DFT results

ZnRh5La2B2 (P4/mbm) / DFT-r2SCAN / optical absorption per unit volume of a small spherical particle in water between 400 and 700 nm 14 μm²/μm³ / optical absorption per unit volume of a small spherical particle in water between 700 and 1350 nm 6.7 μm²/μm³
Cu4NiSc5 (P4/mmm) / DFT-r2SCAN / optical absorption per unit volume of a small spherical particle in water between 400 and 700 nm 26 μm²/μm³ / optical absorption per unit volume of a small spherical particle in water between 700 and 1350 nm 9.1 μm²/μm³
SnAlPt2Sr (P4/nmm) / DFT-r2SCAN / optical absorption per unit volume of a small spherical particle in water between 400 and 700 nm 31 μm²/μm³ / optical absorption per unit volume of a small spherical particle in water between 700 and 1350 nm 5.1 μm²/μm³
Ti2V2Rh (I4/mmm) / DFT-r2SCAN / optical absorption per unit volume of a small spherical particle in water between 400 and 700 nm 12 μm²/μm³ / optical absorption per unit volume of a small spherical particle in water between 700 and 1350 nm 3.8 μm²/μm³
Rh4Ir4Pt (I4/mmm) / DFT-r2SCAN / optical absorption per unit volume of a small spherical particle in water between 400 and 700 nm 6.6 μm²/μm³ / optical absorption per unit volume of a small spherical particle in water between 700 and 1350 nm 1.6 μm²/μm³
Sc6SiS4 (Cmcm) / DFT-r2SCAN / optical absorption per unit volume of a small spherical particle in water between 400 and 700 nm 31 μm²/μm³ / optical absorption per unit volume of a small spherical particle in water between 700 and 1350 nm 7.7 μm²/μm³
Au2AgCu (P4/mmm) / DFT-r2SCAN / optical absorption per unit volume of a small spherical particle in water between 400 and 700 nm 31 μm²/μm³ / optical absorption per unit volume of a small spherical particle in water between 700 and 1350 nm 1.0 μm²/μm³
Zr2Al5Si (Pbam) / DFT-r2SCAN / optical absorption per unit volume of a small spherical particle in water between 400 and 700 nm 17 μm²/μm³ / optical absorption per unit volume of a small spherical particle in water between 700 and 1350 nm 3.6 μm²/μm³